At the r2SCAN+rVV10 level, Tl2Cd2ICl5 (Imm2) shows a unit cell volume (20 atoms) of 572.2 Å³.

According to BLYP, BaPtZn2Ga (I4mm) has a unit cell volume of 238.8 Å³ and a number of atoms in the cell of 10.

At the r2SCAN+D4 level, GaGeSe (P-3m1) shows a unit cell volume of 289.7 Å³ and a number of atoms in the cell of 12.

According to r²SCAN, Hf3AuN (Pm-3m) has a unit cell volume of 84.10 Å³, a number of formula units Z of 1 and a volume per atom of 16.82 Å³.

At the r²SCAN level, Cr3VCN (Imm2) shows a unit cell volume of 118.3 Å³ and a number of atoms in the cell of 12.

According to OFR2, Cr2CN (Pmmn) has a unit cell volume of 65.02 Å³, a number of atoms in the cell of 8 and a volume per atom of 8.127 Å³.

According to PET-OMat-S (machine-learned potential), Ti3Mo5 (P4/mmm) has a unit cell volume of 126.7 Å³, a number of atoms in the cell of 8 and a volume per atom of 15.84 Å³.

At the r²SCAN level, TlBeCl3 (Pnma) shows a unit cell volume (20 atoms) of 508.6 Å³ and a volume per atom of 25.43 Å³.

At the HSE06 level, B7NSb6 (I-4m2) shows a unit cell volume (28 atoms) of 448.5 Å³.

At the GFN1-xTB (tight binding) level, hcp Ag (P63/mmc) shows a unit cell volume of 37.82 Å³, a number of atoms in the cell of 2 and a volume per atom of 18.91 Å³.

At the CHGNet 0.3.0 (machine-learned potential) level, AgCu3O2 (Cmce) shows a unit cell volume of 345.9 Å³ and a number of formula units Z of 4.

According to r2SCAN+rVV10, CuGeAsSe (R3m) has a unit cell volume (hexagonal axes, 12 atoms) of 257.6 Å³ and a volume per atom of 21.47 Å³.